{"compound": "CaMn4Ga8", "space_group": "I4/mmm", "method": "r²SCAN", "Mn 3d electron count per atom (filled states)": 5.7, "occupied Mn 3d band center relative to the Fermi level [eV]": -2.74, "Ga 4s electron count per atom (filled states)": 1.2, "occupied Ga 4s band center relative to the Fermi level [eV]": -6.63, "Ga 4p electron count per atom (filled states)": 2.3, "occupied Ga 4p band center relative to the Fermi level [eV]": -3.77}
{"compound": "YSbAt6", "space_group": "C2", "method": "r2SCAN+rVV10", "Y 4d electron count per atom (filled states)": 1.8, "DOS-weighted average of E − E_VBM over occupied Y 4d states [eV]": -2.18, "Sb 5s electron count per atom (filled states)": 2.0, "DOS-weighted average of E − E_VBM over occupied Sb 5s states [eV]": -8.32, "Sb 5p electron count per atom (filled states)": 2.5, "DOS-weighted average of E − E_VBM over occupied Sb 5p states [eV]": -3.43}
{"compound": "BiMgTiO5", "space_group": "P2_1/c", "method": "r²SCAN", "Bi 6s electron count per atom (filled states)": 1.5, "occupied Bi 6s band center relative to the Fermi level [eV]": -8.69, "Bi 6p electron count per atom (filled states)": 1.2, "occupied Bi 6p band center relative to the Fermi level [eV]": -4.61, "Ti 3d electron count per atom (filled states)": 2.0, "occupied Ti 3d band center relative to the Fermi level [eV]": -3.53}
{"compound": "K8Bi2Se", "space_group": "Immm", "method": "r2SCAN+rVV10", "K 3p electron count per atom (filled states)": 6.0, "DOS-weighted average of E − E_VBM over occupied K 3p states [eV]": -15.01, "Bi 6s electron count per atom (filled states)": 1.8, "DOS-weighted average of E − E_VBM over occupied Bi 6s states [eV]": -9.04, "Bi 6p electron count per atom (filled states)": 4.8, "DOS-weighted average of E − E_VBM over occupied Bi 6p states [eV]": -0.45}